Simulation summary

With r2SCAN, we obtain for ScAuCuGa (F-43m) a unit cell volume of 258.1 Å³ and a number of atoms in the cell of 16.
Calculations on monoclinic Sr3CaPd4Cu2Ge6 (Cm, no. 8) with HSE06 yield a unit cell volume (32 atoms) of 667.8 Å³ and a volume per atom of 20.87 Å³.
With MACE-MPA-0 (machine-learned potential), we obtain for SnGe3 (I-42d) a unit cell volume of 345.2 Å³ and a number of formula units Z of 4.
Calculations on LaYO2I2 (P4mm) with r2SCAN+rVV10 yield a unit cell volume of 149.8 Å³, a number of formula units Z of 1 and a volume per atom of 24.97 Å³.
With LDA, we obtain for Co2MnPd (P4/nmm) a unit cell volume of 90.77 Å³ and a number of atoms in the cell of 8.
With LDA, we obtain for trigonal Ga3AlP4 (P3m1, no. 156) a unit cell volume of 160.6 Å³ and a number of formula units Z of 1.
With PBEsol, we obtain for Mg2Be4P3N (Cm) a unit cell volume (Z = 2) of 251.7 Å³.
With r2SCAN, we obtain for orthorhombic WNiRhPt3 (Cmcm, no. 63) a unit cell volume (Z = 4) of 345.1 Å³.
With r2SCAN+U+rVV10, we obtain for LaNi4(AsO3)(AsO5)(AsO4) (P1) a unit cell volume (20 atoms) of 228.2 Å³.
With PBE, we obtain for cassiterite (SnO2) a unit cell volume (Z = 2) of 75.52 Å³ and a volume per atom of 12.59 Å³.
With vdW-DF3-opt2, we obtain for monoclinic Sr2CaAu3Si6 (C2/m, no. 12) a unit cell volume (24 atoms) of 506.6 Å³.
Calculations on orthorhombic Cs3Sr2CaBi3 (Pmmn, no. 59) with r2SCAN+rVV10 yield a unit cell volume (18 atoms) of 856.3 Å³.
With r2SCAN+rVV10, we obtain for trigonal WSn3S2Se6 (P3m1, no. 156) a unit cell volume (Z = 1) of 290.1 Å³ and a volume per atom of 24.17 Å³.
Calculations on monoclinic In4TeSeS2 (Pm, no. 6) with PBEsol yield a unit cell volume of 207.7 Å³ and a number of formula units Z of 1.
Calculations on tetragonal Sr2Mg3GaSn4 (P-4m2, no. 115) with PET-MAD-S 1.6 (machine-learned potential) yield a unit cell volume of 276.9 Å³ and a number of formula units Z of 1.
Calculations on rhombohedral Bi2SSeTe (R3m, no. 160) with PBE+D3(BJ) yield a unit cell volume (hexagonal axes) of 433.7 Å³ and a number of formula units Z of 3.
With rMS-RPBEl, we obtain for cubic MgNbRuNi (F-43m, no. 216) a unit cell volume (Z = 4) of 235.1 Å³.
With PBEsol, we obtain for Rh2CuSi (Immm) a unit cell volume (Z = 2) of 98.75 Å³.
Calculations on Pb2HgSn3Se6 (C2/m) with r2SCAN yield a unit cell volume of 676.2 Å³ and a number of formula units Z of 2.
With PBEsol, we obtain for rhombohedral VNiSi4 (R-3m, no. 166) a unit cell volume (hexagonal axes, Z = 3) of 248.7 Å³ and a volume per atom of 13.81 Å³.
With r2SCAN, we obtain for hexagonal TiC8 (P6/mmm, no. 191) a unit cell volume of 80.55 Å³, a number of formula units Z of 1 and a volume per atom of 8.950 Å³.
With HSE06, we obtain for orthorhombic Li3NbSe2Te2 (Cmm2, no. 35) a unit cell volume (Z = 2) of 538.3 Å³.
Calculations on tetragonal Ta2WCo12 (I4/m, no. 87) with PBEsol yield a unit cell volume (Z = 2) of 341.0 Å³.
Calculations on hexagonal Ru2Pt (P-6m2, no. 187) with PBEsol yield a unit cell volume of 83.50 Å³, a number of formula units Z of 2 and a volume per atom of 13.92 Å³.